DFT results

MgCrF6 (space group R-3) / DFT (HSE06) / HSE06 band gap before the G0W0 quasiparticle correction: 3.14 eV